Ni₂Te₃O₈ in C2/c (300 K) was studied in r2SCAN+U, where its upper cut-off frequency enclosing 50% of the integrated spectral thermal conductivity κ(ω) for 100 nm grains equals 54 cm⁻¹ and its upper cut-off frequency enclosing 90% of the integrated spectral thermal conductivity κ(ω) for 100 nm grains equals 192 cm⁻¹.

BaPd(PO₄)₂ in C2/m (300 K) was studied in DFT-r2SCAN, where its upper cut-off frequency enclosing 50% of the integrated spectral thermal conductivity κ(ω) for 100 nm grains equals 108 cm⁻¹ and its upper cut-off frequency enclosing 90% of the integrated spectral thermal conductivity κ(ω) for 100 nm grains equals 364 cm⁻¹.

SrAlGeH in P3m1 (at 300 K) was studied in DFT-r2SCAN, where its upper cut-off frequency enclosing 50% of the integrated spectral thermal conductivity κ(ω) for 100 nm grains equals 83 cm⁻¹ and its upper cut-off frequency enclosing 90% of the integrated spectral thermal conductivity κ(ω) for 100 nm grains equals 141 cm⁻¹.

Within r2SCAN+rVV10, ZnBeTe₂ in I4̄2d (600 K) is found to have an upper cut-off frequency enclosing 50% of the integrated spectral thermal conductivity κ(ω) for 100 nm grains of 55 cm⁻¹ and an upper cut-off frequency enclosing 90% of the integrated spectral thermal conductivity κ(ω) for 100 nm grains of 115 cm⁻¹.

Ca₄(CN₂)N₂ in Pnma (300 K) was studied in DFT-r2SCAN, where its upper cut-off frequency enclosing 50% of the integrated spectral thermal conductivity κ(ω) for 100 nm grains equals 105 cm⁻¹ and its upper cut-off frequency enclosing 90% of the integrated spectral thermal conductivity κ(ω) for 100 nm grains equals 264 cm⁻¹.

Within r2SCAN+rVV10, InSbSe in Cm (300 K) is found to have an upper cut-off frequency enclosing 50% of the integrated spectral thermal conductivity κ(ω) for 100 nm grains of 41 cm⁻¹ and an upper cut-off frequency enclosing 90% of the integrated spectral thermal conductivity κ(ω) for 100 nm grains of 75 cm⁻¹.

hexagonal YGaO₃ in P6₃cm (300 K) was studied in DFT-r2SCAN, where its upper cut-off frequency enclosing 50% of the integrated spectral thermal conductivity κ(ω) for 100 nm grains equals 87 cm⁻¹ and its upper cut-off frequency enclosing 90% of the integrated spectral thermal conductivity κ(ω) for 100 nm grains equals 188 cm⁻¹.

Within r2SCAN+U, Ba₃Mn₂V₄O₁₄F₂ in C2/m (300 K) is found to have an upper cut-off frequency enclosing 50% of the integrated spectral thermal conductivity κ(ω) for 100 nm grains of 55 cm⁻¹ and an upper cut-off frequency enclosing 90% of the integrated spectral thermal conductivity κ(ω) for 100 nm grains of 327 cm⁻¹.

Within r2SCAN+U, Fe₂O₃ in Ia3̄ (600 K) is found to have an upper cut-off frequency enclosing 50% of the integrated spectral thermal conductivity κ(ω) for 100 nm grains of 79 cm⁻¹ and an upper cut-off frequency enclosing 90% of the integrated spectral thermal conductivity κ(ω) for 100 nm grains of 216 cm⁻¹.

Eu₂MnSi₂O₇ in P4̄2₁m (300 K) was studied in r2SCAN+U, where its upper cut-off frequency enclosing 50% of the integrated spectral thermal conductivity κ(ω) for 100 nm grains equals 41 cm⁻¹ and its upper cut-off frequency enclosing 90% of the integrated spectral thermal conductivity κ(ω) for 100 nm grains equals 222 cm⁻¹.

Within DFT-r2SCAN, MgGeN₂ in I4̄2d (600 K) is found to have an upper cut-off frequency enclosing 50% of the integrated spectral thermal conductivity κ(ω) for 100 nm grains of 141 cm⁻¹ and an upper cut-off frequency enclosing 90% of the integrated spectral thermal conductivity κ(ω) for 100 nm grains of 305 cm⁻¹.

BaCa4Te5 in C2/m (at 600 K) was studied in r2SCAN+rVV10, where its upper cut-off frequency enclosing 50% of the integrated spectral thermal conductivity κ(ω) for 100 nm grains equals 49 cm⁻¹ and its upper cut-off frequency enclosing 90% of the integrated spectral thermal conductivity κ(ω) for 100 nm grains equals 89 cm⁻¹.

BaAl₂Sb₂O₇ in R32 (600 K) was studied in DFT-r2SCAN, where its upper cut-off frequency enclosing 50% of the integrated spectral thermal conductivity κ(ω) for 100 nm grains equals 49 cm⁻¹ and its upper cut-off frequency enclosing 90% of the integrated spectral thermal conductivity κ(ω) for 100 nm grains equals 229 cm⁻¹.

AuCrSe4 in P2/m (at 600 K) was studied in DFT-r2SCAN, where its upper cut-off frequency enclosing 50% of the integrated spectral thermal conductivity κ(ω) for 100 nm grains equals 60 cm⁻¹ and its upper cut-off frequency enclosing 90% of the integrated spectral thermal conductivity κ(ω) for 100 nm grains equals 104 cm⁻¹.

Within DFT-r2SCAN, Ca₂ZnO₃ in Cmc2₁ (600 K) is found to have an upper cut-off frequency enclosing 50% of the integrated spectral thermal conductivity κ(ω) for 100 nm grains of 89 cm⁻¹ and an upper cut-off frequency enclosing 90% of the integrated spectral thermal conductivity κ(ω) for 100 nm grains of 223 cm⁻¹.

SrCaMgBi2 in Cmc21 (at 600 K) was studied in r2SCAN+rVV10, where its upper cut-off frequency enclosing 50% of the integrated spectral thermal conductivity κ(ω) for 100 nm grains equals 40 cm⁻¹ and its upper cut-off frequency enclosing 90% of the integrated spectral thermal conductivity κ(ω) for 100 nm grains equals 116 cm⁻¹.

CuIn₄SnS₈ in R3m (300 K) was studied in DFT-r2SCAN, where its upper cut-off frequency enclosing 50% of the integrated spectral thermal conductivity κ(ω) for 100 nm grains equals 40 cm⁻¹ and its upper cut-off frequency enclosing 90% of the integrated spectral thermal conductivity κ(ω) for 100 nm grains equals 129 cm⁻¹.

Within DFT-r2SCAN, SrSn(PO₄)₂ in C2/c (300 K) is found to have an upper cut-off frequency enclosing 50% of the integrated spectral thermal conductivity κ(ω) for 100 nm grains of 66 cm⁻¹ and an upper cut-off frequency enclosing 90% of the integrated spectral thermal conductivity κ(ω) for 100 nm grains of 258 cm⁻¹.

Sr₃CoScO₆ in R3̄c (600 K) was studied in r2SCAN+U, where its upper cut-off frequency enclosing 50% of the integrated spectral thermal conductivity κ(ω) for 100 nm grains equals 109 cm⁻¹ and its upper cut-off frequency enclosing 90% of the integrated spectral thermal conductivity κ(ω) for 100 nm grains equals 335 cm⁻¹.

La₃ScS₆ in Pnnm (600 K) was studied in DFT-r2SCAN, where its upper cut-off frequency enclosing 50% of the integrated spectral thermal conductivity κ(ω) for 100 nm grains equals 55 cm⁻¹ and its upper cut-off frequency enclosing 90% of the integrated spectral thermal conductivity κ(ω) for 100 nm grains equals 146 cm⁻¹.

Within DFT-r2SCAN, full-Heusler Fe₂NbAl in Fm3̄m (300 K) is found to have an upper cut-off frequency enclosing 50% of the integrated spectral thermal conductivity κ(ω) for 100 nm grains of 170 cm⁻¹ and an upper cut-off frequency enclosing 90% of the integrated spectral thermal conductivity κ(ω) for 100 nm grains of 283 cm⁻¹.

Within r2SCAN+rVV10, Cs₃BAs₂ in C2/c (300 K) is found to have an upper cut-off frequency enclosing 50% of the integrated spectral thermal conductivity κ(ω) for 100 nm grains of 24 cm⁻¹ and an upper cut-off frequency enclosing 90% of the integrated spectral thermal conductivity κ(ω) for 100 nm grains of 64 cm⁻¹.

Within DFT-r2SCAN, γ-P₃N₅ in Imm2 (600 K) is found to have an upper cut-off frequency enclosing 50% of the integrated spectral thermal conductivity κ(ω) for 100 nm grains of 257 cm⁻¹ and an upper cut-off frequency enclosing 90% of the integrated spectral thermal conductivity κ(ω) for 100 nm grains of 542 cm⁻¹.

Within DFT-r2SCAN, Ba₃SrRhO₆ in R3̄c (300 K) is found to have an upper cut-off frequency enclosing 50% of the integrated spectral thermal conductivity κ(ω) for 100 nm grains of 66 cm⁻¹ and an upper cut-off frequency enclosing 90% of the integrated spectral thermal conductivity κ(ω) for 100 nm grains of 198 cm⁻¹.